compound & space group & method & distance to the next valence band [eV] \\
\hline
Pr$_2$SiO$_4$(CN$_2$) & P-1, no. 2 & r²SCAN & 0.15 \\
Rb$_3$Tm$_2$SbTe$_6$ & C2/m, no. 12 & r2SCAN+rVV10 & 0.16 \\
Li$_2$HgSiO$_4$ & I-42m, no. 121 & r²SCAN & 0.98 \\
khibinskite (K$_2$ZrSi$_2$O$_7$) & - & r²SCAN & 0.00 \\
YZnAsO & P4/nmm, no. 129 & r²SCAN & 0.00 \\
Bi2GeO5 & Cmc21 & r²SCAN & 0.26 \\
S$_8$O & Pca2$_1$, no. 29 & r2SCAN+rVV10 & 0.00 \\
PbSCl & C2/m & r2SCAN+rVV10 & 0.56 \\
CsNa$_2$BSe$_3$ & Pmmn, no. 59 & r2SCAN+rVV10 & 0.00 \\
K$_6$ICl$_5$ & C2/m, no. 12 & r2SCAN+rVV10 & 0.00 \\
Ca2RuP4 & P21/c & r²SCAN & 0.13 \\
K2BeSnCl6 & R3 & r2SCAN+rVV10 & 1.26 \\
C8H10Cl3PTi & P-1 & r2SCAN+rVV10 & 0.00 \\
Ca3Sn2S7 & Pbam & r²SCAN & 0.00 \\
K$_2$U$_2$O$_7$ & P2$_1$/c, no. 14 & r²SCAN & 0.09 \\
AlTaO$_4$ & Cmmm, no. 65 & r²SCAN & 0.42 \\
Ga$_2$HfCl$_4$F$_2$ & C2/m, no. 12 & r2SCAN+rVV10 & 0.17 \\
Ag$_2$Pb$_3$Br$_8$ & C2/m, no. 12 & r2SCAN+rVV10 & 0.04 \\
brucite (Mg(OH)$_2$) & - & r2SCAN+rVV10 & 0.00 \\
C$_{21}$H$_{12}$OS$_2$ & P2/c, no. 13 & r2SCAN+rVV10 & 0.22 \\
dibasic lead sulfate (Pb$_3$O$_2$(SO$_4$)) & P2$_1$/m, no. 11 & r2SCAN+rVV10 & 0.08 \\
NaLaNb4O12 & I4/mmm & r²SCAN & 0.00 \\
N & P42/mnm & r2SCAN+rVV10 & 0.00 \\
SrCa$_3$Hf$_4$O$_{12}$ & Pm, no. 6 & r²SCAN & 0.00 \\